First-principles data

According to Boltzmann equation in PET-MAD, on a structure that the potential relaxed and DFT didn't, Rb2Ag3GaTe4 (space group Ibam, no. 72) (temperature: 300) has a mean width of the phonons, as a share of their frequency, at 300 K by the Boltzmann equation in a learned potential of 8.93 %.
At the DFT (r2SCAN) level, MnCo2Al3 (space group P4/mmm) (remark: doubtful: the cell isn't fully relaxed) shows a density of states within about 0.2 eV of the Fermi level of 0.507 states/eV per atom, a spin polarisation near the Fermi level of 15.83 % and a largest spin moment on one atom of 2.712 μB.